Calculated properties

| formula | space group | method | result |
|---|---|---|---|
| MgCd2STe2 | C2 | PET-OMAD-S (machine-learned potential) | unit cell volume 324.1 Å³; number of atoms in the cell 12 |
| ordered CuS₀.₅Te₀.₅ | I-42d, tetragonal | PET-MAD-S 1.6 (machine-learned potential) | unit cell volume 332.1 Å³; number of atoms in the cell 16; volume per atom 20.76 Å³ |
| TaAs | I4₁md, tetragonal | LDA | unit cell volume (Z = 4) 132.9 Å³ |
| RbCl | Pm-3m | HSE06 | cell volume 62.54 Å³; number of formula units Z 1 |
| SnO₂ | C2/c, monoclinic | rigid-ion Morse (force field) | cell volume V (Z = 16) 731.6 Å³ |
| Mg₂Cd₅HgS₈ | Fmm2, orthorhombic | PET-MAD-S 1.6 (machine-learned potential) | unit cell volume 1584 Å³; number of atoms in the cell 64; volume per atom 24.76 Å³ |
| CaIn₂Se₄ | Pnma, orthorhombic | HSE06+D3 | cell volume V 661.9 Å³; number of atoms in the cell 28 |
| InGaNAs | R3m, rhombohedral | MACE-MPA-0 (machine-learned potential) | conventional cell volume (hexagonal axes) 467.6 Å³; number of atoms in the cell 24; volume per atom 19.48 Å³ |
| BaB₄N₄Te | P2₁/m, monoclinic | r2SCAN+rVV10 | unit cell volume (20 atoms) 302.6 Å³ |
| Ba₃PbBi₂O₉ | C2/m, monoclinic | r2SCAN | unit cell volume (Z = 4) 979.2 Å³ |
| Ca₂BiSbO₆ | C2/m, monoclinic | HSE06 | conventional cell volume 277.9 Å³; number of formula units Z 2 |
| TiMoFe₄ | F-43m, cubic | r2SCAN | volume of the conventional unit cell 314.6 Å³; number of atoms in the cell 24 |
| MgTiO3 | Cmcm | PBEsol | unit-cell volume (20 atoms) 191.8 Å³ |
| Fe₆GaBi | P-6m2, hexagonal | LDA | cell volume (Z = 1) 99.18 Å³; volume per atom 12.40 Å³ |
| Cr₃F₈ | P-1, triclinic | r2SCAN+U | volume of the unit cell 150.6 Å³; number of atoms in the cell 11 |
| MgZr₄C₃ | R-3m, rhombohedral | r2SCAN | cell volume (hexagonal axes) 385.0 Å³; number of atoms in the cell 24 |
| ordered Sr₀.₅Ca₀.₅S | R-3m, rhombohedral | r2SCAN | unit cell volume (hexagonal axes, 12 atoms) 304.4 Å³ |
| Ti6CSb2 | Fm-3m | r2SCAN | cell volume V (36 atoms) 581.0 Å³ |
| Al₃PAsSb | P3m1, trigonal | PBEsol+D3(BJ) | unit-cell volume 140.2 Å³; number of formula units Z 1 |
| SrAsFeMnO₆ | R3, rhombohedral | PET-OMat-S (machine-learned potential) | cell volume V (hexagonal axes, Z = 3) 367.9 Å³; volume per atom 12.26 Å³ |
| SiSn | R3m, rhombohedral | SevenNet-0 (machine-learned potential) | conventional cell volume (hexagonal axes) 831.4 Å³; number of formula units Z 15 |
| SrPd₂Ga₂ | P4/nmm, tetragonal | r2SCAN | unit-cell volume (Z = 2) 199.4 Å³ |
| ordered Hg₀.₅Cd₀.₅Se | P3m1, trigonal | r2SCAN | cell volume (4 atoms) 116.7 Å³ |
| MnPo | F-43m | r2SCAN+rVV10 | unit-cell volume 271.2 Å³; number of formula units Z 4 |
| BeSiSb2 | Amm2 | revTPSS | conventional cell volume 783.4 Å³; number of formula units Z 8 |
| KTlSeS | Ima2, orthorhombic | r2SCAN | unit cell volume (16 atoms) 449.0 Å³; volume per atom 28.06 Å³ |
| ordered Mg₀.₈Zn₀.₂O | I4/mmm, tetragonal | rigid-ion Morse (force field) | cell volume V (20 atoms) 188.7 Å³ |
| Co₃NiIn₁₂ | Amm2, orthorhombic | PET-OMat-S (machine-learned potential) | volume of the conventional unit cell 681.8 Å³; number of formula units Z 2 |
| KBaP | F-43m, cubic | BLYP | volume of the conventional unit cell (Z = 4) 475.2 Å³ |
| ScTi₅Fe₆ | Immm, orthorhombic | r2SCAN | cell volume V (Z = 2) 312.0 Å³ |
| Ti3NbCu2 | P4/mmm | PBEsol | unit cell volume (Z = 1) 89.53 Å³ |
| 4H-Ge | - | rSCAN | unit cell volume (8 atoms) 183.7 Å³ |